{"formula": "K2AgFeF6", "sg": "R-3", "xc": "HSE", "calculated minimum direct band gap [eV]": 3.56}
{"formula": "ZrTi5N6", "sg": "C2/m", "xc": "r²SCAN", "average volume per atom [Å³ per atom]": 10}